When La₃NiPd₂Sn₃ [P6̄2m, hexagonal] is calculated with PBEsol + SOC, the resistivity at 300 K (a) is 62 μΩ cm and the resistivity at 300 K (c) is 27 μΩ cm.

We ran r2SCAN on TaW₃ [Immm, orthorhombic] and found that its resistivity at 300 K (a) is 4.2 μΩ cm, its resistivity at 300 K (b) is 4.1 μΩ cm and its resistivity at 300 K (c) is 4.5 μΩ cm.